{"formula": "NaZnAlF6", "sg": "P-31c", "xc": "r2SCAN", "unit-cell volume (Z = 2) [Å³]": 216.0, "volume per atom [Å³]": 12.00}
{"formula": "hexagonal N1 Nb1", "sg": "P63mc, #186", "xc": "PBE", "unit cell volume [Å³]": 52.96, "number of formula units Z": 2}
{"formula": "cubic Fe1 Ni1", "sg": "Pm-3m, #221", "xc": "PBE", "conventional cell volume [Å³]": 23.22, "number of atoms in the cell": 2}
{"formula": "tetragonal In1 Ir2 Nb2 Sb1", "sg": "I-42d, #122", "xc": "r2SCAN", "cell volume [Å³]": 477.1, "number of atoms in the cell": 24}
{"formula": "PSe2", "sg": "C2", "xc": "rVV10", "unit cell volume (24 atoms) [Å³]": 638.5}
{"formula": "hexagonal As2 Ga1 P1 Zn3", "sg": "P-6m2, #187", "xc": "r2SCAN", "conventional cell volume [Å³]": 139.2, "number of atoms in the cell": 7}
{"formula": "SrMgF4", "sg": "Cmcm", "xc": "r2SCAN", "unit cell volume (24 atoms) [Å³]": 324.0, "volume per atom [Å³]": 13.50}
{"formula": "sulvanite (Cu3VS4)", "xc": "OFR2", "cell volume V (8 atoms) [Å³]": 151.8}
{"formula": "orthorhombic Ba1 Cl1 O4 Re1", "sg": "Pmn21, #31", "xc": "r2SCAN+rVV10", "unit cell volume (Z = 2) [Å³]": 253.8, "volume per atom [Å³]": 18.13}
{"formula": "trigonal La1 O3 Sc1", "sg": "P3m1, #156", "xc": "LDA", "unit cell volume (Z = 1) [Å³]": 65.68}
{"formula": "orthorhombic O1 Sn1", "sg": "Cmce, #64", "xc": "LDA", "remark": "doubtful: it relaxed to a cell whose proportions differ from the given one's by over 8%", "conventional cell volume [Å³]": 261.0, "number of atoms in the cell": 16, "volume per atom [Å³]": 16.32}
{"formula": "Nb2O2Br3Cl", "sg": "P1", "xc": "r2SCAN+D4", "unit-cell volume (8 atoms) [Å³]": 182.6, "volume per atom [Å³]": 22.83}
{"formula": "cubic Ca6 Hf1 S8", "sg": "Fm-3m, #225", "xc": "MACE-MPA-0 (machine-learned potential)", "unit cell volume (Z = 4) [Å³]": 1467}
{"formula": "tetragonal As6 Hg5 In5 Se4", "sg": "P-4m2, #115", "xc": "PBE", "unit cell volume (20 atoms) [Å³]": 601.4}
{"formula": "ThCr2Si2-type TlCo2Se2", "xc": "r2SCAN", "unit-cell volume (10 atoms) [Å³]": 208.8}
{"formula": "FeVMoO7", "sg": "P-1", "xc": "r2SCANh", "unit-cell volume [Å³]": 284.2, "number of atoms in the cell": 20}
{"formula": "Hf3Cl10", "sg": "Cm", "xc": "r2SCAN+rVV10", "unit-cell volume [Å³]": 657.3, "number of atoms in the cell": 26}
{"formula": "tetragonal Cu2 Rb2 S4 Ti1", "sg": "P42/mcm, #132", "xc": "HSE06", "unit-cell volume (Z = 2) [Å³]": 425.7, "volume per atom [Å³]": 23.65}
{"formula": "cubic Ag26 Cu1 F27", "sg": "Fm-3m, #225", "xc": "r2SCAN", "cell volume V (216 atoms) [Å³]": 3180}
{"formula": "tetragonal Se4 Si1 Zn2", "sg": "I-42m, #121", "xc": "r2SCAN", "unit cell volume [Å³]": 335.9, "number of formula units Z": 2}
{"formula": "HgBe2Te3", "sg": "Imm2", "xc": "PET-OMAD-S (machine-learned potential)", "unit-cell volume (Z = 2) [Å³]": 306.1}
{"formula": "Pb3Te4", "sg": "R-3m", "xc": "r2SCAN+rVV10", "volume of the conventional unit cell (hexagonal axes) [Å³]": 710.9, "number of formula units Z": 3}
{"formula": "orthorhombic Si1 Ta1", "sg": "Cmmm, #65", "xc": "r2SCAN+rVV10", "conventional cell volume [Å³]": 62.02, "number of formula units Z": 2}
{"formula": "Rb2Zr2O5", "sg": "P4/mmm", "xc": "SevenNet-0 (machine-learned potential)", "unit-cell volume (9 atoms) [Å³]": 157.0, "volume per atom [Å³]": 17.44}
{"formula": "trigonal Ni1 Te2 Zr2", "sg": "P-3m1, #164", "xc": "LDA", "cell volume V (Z = 1) [Å³]": 115.3}
{"formula": "tetragonal Be1 Os1 Si1", "sg": "I4mm, #107", "xc": "PBEsol", "cell volume V (6 atoms) [Å³]": 67.59}
{"formula": "Ti2InN MAX phase", "xc": "PET-OMAD-S (machine-learned potential)", "conventional cell volume (Z = 2) [Å³]": 112.1}
{"formula": "monoclinic Mo2 Pt1 Se6", "sg": "C2/m, #12", "xc": "r2SCAN+rVV10", "conventional cell volume (Z = 2) [Å³]": 394.6}
{"formula": "orthorhombic S3 Sb2", "sg": "Pnma, #62", "xc": "PBE+D3(BJ)", "unit cell volume (Z = 4) [Å³]": 469.7}
{"formula": "monoclinic La1 Np2 Rb3 Te6", "sg": "C2/m, #12", "xc": "r2SCAN+rVV10", "cell volume (24 atoms) [Å³]": 944.6}
{"formula": "CdMnTe2", "sg": "Pmm2", "xc": "r2SCAN+rVV10", "remark": "not the ground state", "volume of the unit cell [Å³]": 396.9, "number of atoms in the cell": 12}
{"formula": "LiScF4", "sg": "Pbcn", "xc": "r2SCAN", "unit cell volume (24 atoms) [Å³]": 265.4}